First-principles data

monoclinic GaAlNP (space group Cm); r²SCAN; unit cell volume: 362.0 Å³; number of formula units Z: 6; volume per atom: 15.09 Å³
orthorhombic intermetallic IrAuCu₄ (space group Pmmm); PBEsol; unit-cell volume (Z = 1): 77.02 Å³; volume per atom: 12.84 Å³
tetragonal YBiO₂I₂ (space group P4mm); rVV10; unit cell volume: 148.6 Å³; number of atoms in the cell: 6
CaZn3O4 (space group P-43m); PBE; unit-cell volume: 108.4 Å³; number of atoms in the cell: 8
monoclinic LiSrBiMoO₆ (space group P2₁); r²SCAN; volume of the unit cell (Z = 2): 265.6 Å³; volume per atom: 13.28 Å³
tetragonal Sr₃Sc₂Cu₂O₅S₂ (space group I4/mmm); MACE-MPA-0+D3(BJ) (machine-learned potential); unit cell volume (28 atoms): 424.7 Å³; volume per atom: 15.17 Å³
hexagonal intermetallic DyAu₃Ga₂ (space group P6/mmm); r²SCAN; unit cell volume: 117.9 Å³; number of atoms in the cell: 6; volume per atom: 19.65 Å³
trigonal BeCd₂S₃ (beryllium cadmium sulfide) (space group P-3m1); r2SCAN+D3(BJ)-ATM; volume of the conventional unit cell: 104.3 Å³; number of formula units Z: 1
PbGeCl4 (space group Pmn21); RPBE; unit cell volume (12 atoms): 438.0 Å³; volume per atom: 36.50 Å³
tetragonal intermetallic BaPt₂Zn₂ (space group I4/mmm); r²SCAN; conventional cell volume: 208.9 Å³; number of formula units Z: 2
orthorhombic K₂Cu₂TiSe₄ (potassium copper titanium selenide) (space group C222); HSE06; cell volume V (Z = 2): 450.4 Å³
tetragonal Ni₁₁Ru₁₁Al₂₀Te₂ (nickel ruthenium aluminum telluride) (space group P-4m2); r²SCAN; volume of the conventional unit cell: 600.2 Å³; number of atoms in the cell: 44
orthorhombic Pd₁₅Se₂ (palladium selenide) (space group Cmmm); r²SCAN; unit cell volume (68 atoms): 1070 Å³
K4Be3O5 (space group C2/c); r²SCAN; volume of the conventional unit cell (Z = 4): 702.2 Å³; volume per atom: 14.63 Å³
cubic intermetallic ZrCu₂Sn (space group Fm-3m); r²SCAN; conventional cell volume: 263.0 Å³; number of formula units Z: 4
trigonal InGa₃Al₂N₆ (indium gallium aluminum nitride) (space group P3m1); r²SCAN; conventional cell volume (Z = 1): 140.5 Å³